DFT results

Q: What does DFT-r2SCAN give for Y$_{2}$Ag$_{2}$Zn$_{3}$ in C2/m?
A: The heat of formation is -0.32 eV atom⁻¹.

Q: What does r²SCAN+rVV10 give for ordered In$_{0.5}$Al$_{0.5}$F$_{2}$ in P4/mbm?
A: The heat of formation is -3.19 eV atom⁻¹.

Q: What does r²SCAN+rVV10 give for Ga$_{2}$SnBi$_{2}$ in C2/m?
A: The heat of formation is 0.15 eV atom⁻¹.

Q: What does DFT-r2SCAN give for ScMgAg in I4mm?
A: The heat of formation is -0.15 eV atom⁻¹.

Q: What does SevenNet-l3i5+D3(BJ) (machine-learned potential) give for ordered Ta$_{1.25}$Nb$_{0.75}$O$_{3}$ in P1?
A: The heat of formation is -2.35 eV atom⁻¹.

Q: What does DFT-PBEsol give for LuHfTi$_{2}$N$_{4}$ in P2/m?
A: The heat of formation is -1.92 eV atom⁻¹.

Q: What does DFT-r2SCAN give for KMnF$_{6}$ in R$\bar{3}$?
A: The heat of formation is -2.52 eV atom⁻¹.

Q: What does DFT (LDA) give for ScCo$_{4}$Sn$_{2}$Ge$_{4}$ in I$\bar{4}$2m (remark: doubtful: it includes the strain energy of another functional's geometry)?
A: The heat of formation is -0.28 eV atom⁻¹.

Task: estimate the DFT (LDA) result for C15 LuFe2 in Fd-3m.
Answer: heat of formation -0.14 eV atom⁻¹

Q: What does r²SCAN+U give for CoI$_{2}$O$_{8}$ in Ama2?
A: The heat of formation is -0.33 eV atom⁻¹.

Q: What does DFT (LDA) give for SrCaAuN in Cmcm (remark: doubtful: it includes the strain energy of another functional's geometry)?
A: The heat of formation is -0.90 eV atom⁻¹.

Q: What does MS1 give for Ti$_{2}$CSb in R$\bar{3}$m?
A: The heat of formation is -0.69 eV atom⁻¹.

Task: estimate the DFT-r2SCAN result for TlHgCl$_{3}$ in Pnma.
Answer: heat of formation -0.97 eV atom⁻¹

Q: What does PBE0 give for cuprostibite (dicopper antimonide)?
A: The heat of formation is -0.05 eV atom⁻¹.
When it is measured, the formation enthalpy is -11.7 kJ/mol (298 K).

Task: estimate the DFT-r2SCAN result for Y$_{3}$Ag$_{4}$MnS$_{8}$ in C2/m.
Answer: heat of formation -1.28 eV atom⁻¹

Q: What does DFT-HSE06 give for IrCo$_{2}$CuGa$_{4}$ in R$\bar{3}$m (remark: doubtful: a missing or small moment may come from starting with too little spin, or none)?
A: The heat of formation is -0.13 eV atom⁻¹.